{"compound": "monoclinic Ge₃Si₆C", "space_group": "Cm, no. 8", "method": "DFT (r2SCAN)", "unit cell volume (20 atoms) [Å³]": 375.9, "volume per atom [Å³]": 18.80}